Computed values

Compound & Space group & Case & Functional & Remark & Result \\
\hline
NaBaBi & P-62m & electrons & HSE06+SOC & - & absolute Seebeck coefficient S(T = 300 K) at doping level N = 1e+18 cm⁻³ -174 μV/K; absolute Seebeck coefficient S(T = 300 K) at doping level N = 1e+19 cm⁻³ -58 μV/K; absolute Seebeck coefficient S(T = 300 K) at doping level N = 1e+20 cm⁻³ -51 μV/K \\
monoclinic Rb2CN2 & C2/m & - & HSE06 & - & calculated band gap 4.17 eV \\
orthorhombic SnGa2ZnSr & Imm2 & neutral native tin interstitial (Sn_i), 25-atom simulation cell, with respect to the elemental phases & OFR2 & doubtful: it includes the strain energy of another functional's geometry & formation energy 2.82 eV \\
TlCdF2Br & P4mm & sheet, 3 layers & rev-vdW-DF2 & - & cleavage energy Ecl 1.65 J/m² \\
KAgCr2O7 & Pnma & - & r2SCAN shifted to the HSE06 gap & - & calculated offset of the absorption onset above the band gap 0.00 eV; direct absorption onset at α = 10 μm⁻¹ 2.52 eV; direct absorption coefficient at 589 nm 0.00 per μm; ideal solar cell efficiency for a 0.5 μm thick absorber with direct absorption only 12.6 % \\
monoclinic Zn2Au3Pd & C2/m & - & r²SCAN & - & DOS at the Fermi level (SOC included) 0.29 per eV per atom \\
monoclinic ZnMg3O4 & Cm & zinc antisite on the magnesium site (ZnMg), 2a (0.5, 0, 0.5), allowed μi giving the lowest defect ΔHf & r2SCAN with HSE06 band edges & Its formation energy is below zero at every Fermi level, so either the crystal takes up this defect in bulk, or a competing phase that would limit it isn't listed & ΔHf (EF = E_VBM + Eg/2) -0.15 eV \\
Sc6In2GaS3 & C2/m & - & MACE-MPA-0 (machine-learned potential) & - & transverse sound velocity vt of the polycrystalline aggregate 3.061 km s⁻¹; θD^el 370.4 K \\
monoclinic Cs3Br3F & C2/m & - & r2SCAN+rVV10 & - & enthalpy of formation -1.93 eV per atom \\
tetragonal Mo7Mn & P4/mmm & biaxially strained by +1.6% in the (100) plane & PBEsol & - & calculated band gap 0.00 eV \\
trigonal AmNiLiF6 & P-31c & - & r2SCAN+U & - & formation energy relative to the convex hull 58 meV/atom; crystallographic density Dx 6.07 g/cc; formation enthalpy with spin-orbit coupling -3.227 eV per atom \\
tetragonal Sc2Cu2Ba3O5S2 & I4/mmm & - & r²SCAN & - & electron–LO-phonon coupling constant αe 1.86; e⁻ polaron binding energy 84 meV; electron polaron mass 0.68 m_e; averaged LO-phonon energy ELO 45 meV \\
tetragonal Ag3ScBa2Sb4 & P-4m2 & - & r2SCAN+rVV10 & - & scandium site moment 0.23 Bohr magnetons \\
NbPtAl & P63/mmc & - & r²SCAN & - & calculated band gap 0.00 eV \\
EuLiSF & P4/nmm & - & r²SCAN & - & polycrystalline shear modulus in the Voigt-Reuss-Hill approximation 36.24 GPa; aggregate Young's modulus Y (VRH) 89.34 GPa; elastic constant C11 116.0 GPa; elastic constant C12 21.49 GPa; elastic constant C13 36.39 GPa; elastic constant C33 82.82 GPa \\
monoclinic FeSeO3F & P21/c & neutral vacant selenium site (VSe), 48-atom host supercell & SOGGA11-X & not the ground state; doubtful & calculated widest band gap in the vicinity of the Fermi level 2.831 eV \\